Computed values

formula  space group  theory  result
manganese aluminum (MnAl)  Pm-3m, no. 221  r²SCAN  unit cell volume (2 atoms) 28.00 Å³
HfNbTe4  P-3m1, no. 164  optB86b-vdW  unit cell volume 167.0 Å³; number of atoms in the cell 6
Mg4CdPb  Amm2, no. 38  r²SCAN  unit cell volume (12 atoms) 275.6 Å³
W4SnS10  Cm, no. 8  r2SCAN+D3(BJ)  unit cell volume 571.2 Å³; number of formula units Z 2
NaGeVO5  C2/c, no. 15  r²SCAN  unit cell volume 367.4 Å³; number of formula units Z 4
Mg2HfTi2CN4  Immm, no. 71  r²SCAN  unit cell volume 208.8 Å³; number of atoms in the cell 20
C2H2N2S2  Pbca, no. 61  r2SCAN+D3(BJ)  unit cell volume 898.9 Å³; number of formula units Z 8; volume per atom 14.05 Å³
LaNi2In  Pmma, no. 51  r²SCAN  unit cell volume 154.6 Å³; number of atoms in the cell 8
KTiNbO5  Pnma, no. 62  r²SCAN  unit cell volume 449.6 Å³; number of atoms in the cell 32
Zr2AgAs4  P-4m2  r²SCAN  unit cell volume (Z = 1) 139.4 Å³
Rb2NaRhI2Br4  C2/m, no. 12  LDA  unit cell volume 623.1 Å³; number of atoms in the cell 20
SbTe3  R-3m  r2SCAN+rVV10  unit cell volume (hexagonal axes) 376.8 Å³; number of formula units Z 3
V4Ru4Zn3Cu  I4mm, no. 107  r²SCAN  unit cell volume (24 atoms) 319.4 Å³; volume per atom 13.31 Å³
Na2BaSi4  Ima2, no. 46  r2SCAN+rVV10  unit cell volume 1449 Å³; number of formula units Z 8
Cs2Rb2OIBr  I4mm, no. 107  MACE-MPA-0 (machine-learned potential)  unit cell volume 600.3 Å³; number of atoms in the cell 14; volume per atom 42.88 Å³
CdBa2Ca2Pd3O8  P4/mmm, no. 123  PBEsol  unit cell volume 251.8 Å³; number of formula units Z 1; volume per atom 15.74 Å³